Computed values

When W4Ti (R-3m) is calculated with r²SCAN+SOC, the conventional cell volume (hexagonal axes) is 237.4 Å³ and the number of atoms in the cell is 15.
We ran r2SCAN meta-GGA on Ru7Lu4Ge6 (Im-3m) and found that its volume of the unit cell is 560.7 Å³ and its number of formula units Z is 2.
When Ca9In4 (I4/m) is calculated with PET-OMat-S (machine-learned potential), the unit cell volume is 866.9 Å³ and the number of atoms in the cell is 26.
We ran r2SCAN meta-GGA on La4NiO8 (Cmmm) and found that its volume of the conventional unit cell is 358.5 Å³ and its number of formula units Z is 2.
When NbZr3C4 (Cmmm) is calculated with DFT (PBEsol), the volume of the unit cell (Z = 2) is 195.8 Å³ and the volume per atom is 12.24 Å³.
We ran LAK on Sc5Ge3 (P63/mcm) and found that its volume of the unit cell is 328.5 Å³ and its number of atoms in the cell is 16.
When GaCuS2 (Ima2) is calculated with r2SCAN meta-GGA, the conventional cell volume (Z = 8) is 597.3 Å³ and the volume per atom is 18.67 Å³.
When Rb2RuBr6 (I4/mmm) is calculated with r2SCAN meta-GGA, the cell volume V (Z = 2) is 580.1 Å³.
When PdLaLi (P-62m) is calculated with PET-OMAD-S (machine-learned potential), the conventional cell volume is 193.6 Å³ and the number of atoms in the cell is 9.
When AgSrO2 (Cmcm) is calculated with r²SCAN+rVV10, the unit cell volume is 249.8 Å³ and the number of formula units Z is 4.
When MnMoTa2 (Pmma) is calculated with r2SCAN meta-GGA, the unit cell volume (Z = 2) is 123.4 Å³ and the volume per atom is 15.43 Å³.
When MoB2O6 (P2/c) is calculated with r²SCAN+U+rVV10, the volume of the conventional unit cell (Z = 2) is 196.7 Å³.
When CoRu7Mo2 (P3m1) is calculated with DFT (PBEsol), the volume of the unit cell is 134.3 Å³, the number of formula units Z is 1 and the volume per atom is 13.44 Å³.
We ran DFT (PBEsol) on Cu3Au-type Ir3Zr and found that its unit-cell volume (Z = 1) is 60.94 Å³ and its volume per atom is 15.24 Å³.
We ran r²SCAN+U on Li4CoFe3P4O16 (Pm) and found that its unit cell volume is 289.0 Å³ and its number of formula units Z is 1.
When Na3LiPd2Hg2 (I-42d) is calculated with r2SCAN meta-GGA, the cell volume (32 atoms) is 610.9 Å³.
We ran rev-vdW-DF2 on Zn6AuPd2 (P-62m) and found that its volume of the unit cell (9 atoms) is 134.9 Å³ and its volume per atom is 14.98 Å³.
We ran DFT (PBEsol) on BaPbTi2O6 (P4/mmm) and found that its unit cell volume is 123.0 Å³ and its number of atoms in the cell is 10.
When Ga4Al4P3As4Sb (Pm) is calculated with HSE06 hybrid DFT, the unit-cell volume is 363.0 Å³, the number of formula units Z is 1 and the volume per atom is 22.69 Å³.
When LiSr3SbO6 (R-3c) is calculated with r2SCAN meta-GGA, the volume of the conventional unit cell (hexagonal axes) is 929.3 Å³ and the number of formula units Z is 6.
When Ti5BSb3 (P63/mcm) is calculated with DFT (PBEsol), the cell volume V is 293.9 Å³ and the number of formula units Z is 2.
When CdPbSSe (P3m1) is calculated with DFT (PBEsol), the conventional cell volume (Z = 1) is 125.3 Å³ and the volume per atom is 31.32 Å³.
We ran HSE06 hybrid DFT on Sc4Mo4Sn3Ge (I4mm) and found that its unit cell volume is 465.4 Å³, its number of atoms in the cell is 24 and its volume per atom is 19.39 Å³.
We ran HSE06 hybrid DFT on Na4C4P3N (Fmm2) and found that its unit cell volume (48 atoms) is 1079 Å³.
We ran r2SCAN meta-GGA on Sc3Ge4 (Cmcm) and found that its cell volume (28 atoms) is 531.2 Å³.
We ran DFT (PBEsol) on CuRuCa2O6 (R3) and found that its cell volume (hexagonal axes) is 336.4 Å³, its number of formula units Z is 3 and its volume per atom is 11.21 Å³.
We ran vdW-DF-C09 on Ga2In2P3As (R3m) and found that its unit-cell volume (hexagonal axes) is 577.4 Å³ and its number of atoms in the cell is 24.
When Al4ZnCdO8 (C2/m) is calculated with DFT (PBE), the unit cell volume is 290.4 Å³ and the number of atoms in the cell is 28.
We ran SevenNet-0 (machine-learned potential) on Ti4Y3GdO12 (Pm) (remark: not the ground state) and found that its conventional cell volume (20 atoms) is 236.2 Å³ and its volume per atom is 11.81 Å³.
We ran r²SCAN+rVV10 on BaAg2SiSe2S2 (Fmm2) and found that its volume of the unit cell is 772.5 Å³ and its number of formula units Z is 4.
When perovskite MgKF3 (Pm-3m) is calculated with PET-OMat-S (machine-learned potential), the cell volume V is 66.57 Å³ and the number of formula units Z is 1.
When Ge2CSi7 (P1) is calculated with GFN1-xTB (tight binding), the conventional cell volume is 197.9 Å³ and the number of formula units Z is 1.